Simulation summary

| Compound | Space group | Method | Remark | Result |
|---|---|---|---|---|
| zirconium monoarsenide | Fm-3m, No. 225 | r2SCAN | - | volume of the conventional unit cell (8 atoms) 162.6 Å³ |
| nickel ferrite | C2/m, No. 12 | r²SCAN+U | - | unit cell volume 727.3 Å³; number of atoms in the cell 70; volume per atom 10.39 Å³ |
| potassium vanadium telluride (KVTe2) | P-3m1, No. 164 | r²SCAN+rVV10 | - | conventional cell volume 116.6 Å³; number of formula units Z 1; volume per atom 29.16 Å³ |
| yttrium niobium selenide (YNbSe4) | C2/c, No. 15 | MACE-MPA-0 (machine-learned potential) | - | unit cell volume 605.0 Å³; number of atoms in the cell 24 |
| Mo2NP | P-6m2 | PET-MAD-S 1.6 (machine-learned potential) | - | unit-cell volume 48.37 Å³; number of atoms in the cell 4 |
| LuScS2Br2 | Pmm2, No. 25 | PET-OMAD-S+D3(BJ) (machine-learned potential) | - | cell volume V 146.2 Å³; number of atoms in the cell 6 |
| tin lead germanide (SnPb3Ge4) | Pmm2, No. 25 | MACE-MPA-0 (machine-learned potential) | - | volume of the unit cell 250.0 Å³; number of atoms in the cell 8; volume per atom 31.25 Å³ |
| PtGe | F-43m | PBE | - | unit cell volume (Z = 4) 177.6 Å³ |
| Mg2ZnIn intermetallic | Imm2, No. 44 | PBE | - | unit-cell volume 172.3 Å³; number of atoms in the cell 8 |
| FePS3 | C2/m | rev-vdW-DF2 | not the ground state | volume of the conventional unit cell (Z = 4) 376.0 Å³ |
| GeSb2Te4 | R3m | rev-vdW-DF2 | - | cell volume V (hexagonal axes) 655.0 Å³; number of atoms in the cell 21 |
| calcium gallium hydride (CaGa2H2) | P-3m1, No. 164 | r2SCAN | - | volume of the conventional unit cell (Z = 1) 71.25 Å³; volume per atom 14.25 Å³ |